First-principles data

Q: What does r²SCAN give for Sn6Ni6Sr (Immm)?
A: The interband contribution to ε2 at 0.5 eV is 60, the interband contribution to ε2 at 0.75 eV is 37, the interband contribution to ε2 at 1 eV is 33, the interband contribution to ε2 at 1.25 eV is 27, the interband contribution to ε2 at 1.5 eV is 19 and the interband contribution to ε2 at 2 eV is 18.

Task: estimate the r²SCAN result for Ru4ZrSc3 (R-3m).
Answer: interband contribution to ε2 at 0.5 eV 40, interband contribution to ε2 at 0.75 eV 18, interband contribution to ε2 at 1 eV 6.9, interband contribution to ε2 at 1.25 eV 4.5, interband contribution to ε2 at 1.5 eV 8.9 and interband contribution to ε2 at 2 eV 14

Q: What does r²SCAN give for Pd12Sr (I4/mmm)?
A: The interband contribution to ε2 at 3 eV is 11 and the interband contribution to ε2 at 5 eV is 5.3.

Q: What does r²SCAN give for Fe2Rh3Cu (P4/mmm)?
A: The interband contribution to ε2 at 0.5 eV is 14, the interband contribution to ε2 at 0.75 eV is 26, the interband contribution to ε2 at 1 eV is 23, the interband contribution to ε2 at 1.25 eV is 27, the interband contribution to ε2 at 1.5 eV is 39 and the interband contribution to ε2 at 2 eV is 32.

Q: What does r²SCAN give for AgGa2Al (R3m)?
A: The interband contribution to ε2 at 0.5 eV is 117, the interband contribution to ε2 at 0.75 eV is 92, the interband contribution to ε2 at 1 eV is 78, the interband contribution to ε2 at 1.25 eV is 62, the interband contribution to ε2 at 1.5 eV is 50 and the interband contribution to ε2 at 2 eV is 25.

Task: estimate the r²SCAN result for Al3AuLa2 (Fmmm).
Answer: interband contribution to ε2 at 0.5 eV 54, interband contribution to ε2 at 0.75 eV 32, interband contribution to ε2 at 1 eV 24, interband contribution to ε2 at 1.25 eV 26, interband contribution to ε2 at 1.5 eV 18 and interband contribution to ε2 at 2 eV 16

Task: estimate the r²SCAN result for In3La2Ge3 (Pmmm).
Answer: interband contribution to ε2 at 0.5 eV 97, interband contribution to ε2 at 0.75 eV 55, interband contribution to ε2 at 1 eV 43, interband contribution to ε2 at 1.25 eV 36, interband contribution to ε2 at 1.5 eV 29 and interband contribution to ε2 at 2 eV 19

Q: What does r²SCAN give for CuNi5Ge3 (P63/mcm)?
A: The interband contribution to ε2 at 3 eV is 10 and the interband contribution to ε2 at 5 eV is 13.

Q: What does r²SCAN give for AlZnAu6Mg2 (P-1)?
A: The interband contribution to ε2 at 3 eV is 8.2 and the interband contribution to ε2 at 5 eV is 4.4.

Q: What does r²SCAN give for Al2Cu3 (R-3m)?
A: The interband contribution to ε2 at 0.5 eV is 16, the interband contribution to ε2 at 0.75 eV is 5.4, the interband contribution to ε2 at 1 eV is 3.8, the interband contribution to ε2 at 1.25 eV is 4.7, the interband contribution to ε2 at 1.5 eV is 17 and the interband contribution to ε2 at 2 eV is 31.

Task: estimate the r²SCAN result for AuAg3Zr4 (P4mm).
Answer: interband contribution to ε2 at 0.5 eV 9.0, interband contribution to ε2 at 0.75 eV 8.7, interband contribution to ε2 at 1 eV 21, interband contribution to ε2 at 1.25 eV 27, interband contribution to ε2 at 1.5 eV 27 and interband contribution to ε2 at 2 eV 26

Task: estimate the r²SCAN result for Sc6C2O2N (C2/m).
Answer: interband contribution to ε2 at 0.5 eV 12, interband contribution to ε2 at 0.75 eV 9.6, interband contribution to ε2 at 1 eV 9.9, interband contribution to ε2 at 1.25 eV 6.5, interband contribution to ε2 at 1.5 eV 6.0 and interband contribution to ε2 at 2 eV 6.5

Task: estimate the r²SCAN result for PdRhSc2 (Fm-3m).
Answer: interband contribution to ε2 at 3 eV 6.4 and interband contribution to ε2 at 5 eV 15

Q: What does r²SCAN give for Cu3La4O4Se4 (I-42m)?
A: The interband contribution to ε2 at 0.5 eV is 1.7, the interband contribution to ε2 at 0.75 eV is 0.12, the interband contribution to ε2 at 1 eV is 0.41, the interband contribution to ε2 at 1.25 eV is 0.54, the interband contribution to ε2 at 1.5 eV is 0.63 and the interband contribution to ε2 at 2 eV is 1.7.

Q: What does r²SCAN give for Zn4Ta3 (I4/mmm)?
A: The interband contribution to ε2 at 0.5 eV is 64, the interband contribution to ε2 at 0.75 eV is 36, the interband contribution to ε2 at 1 eV is 27, the interband contribution to ε2 at 1.25 eV is 24, the interband contribution to ε2 at 1.5 eV is 20 and the interband contribution to ε2 at 2 eV is 18.

Q: What does r²SCAN give for Hf2GaAs3 (P-4m2)?
A: The interband contribution to ε2 at 3 eV is 17 and the interband contribution to ε2 at 5 eV is 15.